Computed values

Within DFT (r2SCAN), La8RhIn3 [P63mc] is found to have a plasma energy of 1.09 eV, an rms band velocity at the Fermi level of 1.97 ×10⁵ m/s, a ρλ of 87.9 ×10⁻¹⁶ Ω m², a smallest principal plasma frequency of 1.00 eV, a maximum plasma energy ħω_p of 1.26 eV and a ρλ product along the best axis of 68.2 ×10⁻¹⁶ Ω m².